Q: What does PBE give for cubic BeNi (Pm-3m, No. 221)?
A: The atomic volume is 8.9 Å³ per atom.

Q: What does EAM (force field) give for CoCuAl3 (P3m1)?
A: The bulk modulus B is 90 GPa.

Q: What does r2SCAN, averaged at 300 K give for orthorhombic Cu2SiSeS2 (Imm2, No. 44)?
A: The avg. mh* is 0.855 m0.

Task: estimate the r2SCAN+U+rVV10 result for orthorhombic FeInBr3 (Pnma, No. 62).
Answer: calculated density 4.97 g/cc and E_hull (compound itself excluded from the hull) 3 meV/atom

Task: estimate the vdW-DF-C09 result for hexagonal Co3Zn2O8 (P63mc, No. 186).
Answer: largest atomic spin magnetic moment 0.624 μB

Task: estimate the revPBE+D3(BJ) result for cubic Ca4S3O (Pm-3m, No. 221).
Answer: atomic volume 20.4 Å³ per atom

Task: estimate the PBEsol result for hexagonal KLi2Pd3 (P6/mmm, No. 191).
Answer: bulk resistivity at room temperature 6.8 μΩ cm

Task: estimate the PBE result for Ag2In3 (P-3m1).
Answer: density of states within about 0.2 eV of the Fermi energy 0.386 states/eV per atom

Q: What does r2SCAN+rVV10 give for rhombohedral ZrWTi2C4 (R-3m, No. 166)?
A: The density of states within about 0.2 eV of the Fermi energy is 0.241 states/eV per atom.

Task: estimate the r2SCAN result for monoclinic Li3Mn2BeP3 (Cm, No. 8).
Answer: calculated density 2.72 g/cc, E_hull (compound itself excluded from the hull) 47 meV/atom and cohesive energy (E_coh) 3.48 eV atom⁻¹

Q: What does r2SCAN give for LaYAu2 (Amm2)?
A: The E_form is -0.91 eV atom⁻¹.

Q: What does PBE+D3(BJ) give for trigonal GeSSe (P3m1, No. 156) (remark: without LO-TO splitting)?
A: The highest-frequency Γ mode without LO–TO splitting is 347 1/cm.